{"formula": "B2 O6 Rb1 Ta1", "sg": "R-3, #148", "xc": "r2SCAN", "E_f [eV atom⁻¹]": -2.77}
{"formula": "CsSnICl2", "sg": "Cm", "xc": "HSE06", "E_f [eV atom⁻¹]": -1.35}
{"formula": "Ni3 Y2", "sg": "Cmce, #64", "xc": "r2SCAN", "E_f [eV atom⁻¹]": -0.36}
{"formula": "B6 Ir2 Ru4 Ta3", "sg": "P1, #1", "xc": "r2SCAN", "E_f [eV atom⁻¹]": -0.54}
{"formula": "BAl2P2As", "sg": "I-4m2", "xc": "PBEsol", "E_f [eV atom⁻¹]": -0.22}
{"formula": "rock-salt HgS", "sg": "Fm-3m", "xc": "PBEsol", "E_f [eV atom⁻¹]": -0.05, "measured": "HgS (phase not stated): formation enthalpy = -58.2 kJ/mol (298 K)"}
{"formula": "SrSnP", "sg": "P4/nmm", "xc": "r2SCAN", "E_f [eV atom⁻¹]": -0.88}
{"formula": "Al5 Ru1 Ta2", "sg": "P4/mmm, #123", "xc": "LAK", "remark": "doubtful: it includes the strain energy of another functional's geometry", "E_f [eV atom⁻¹]": -0.27}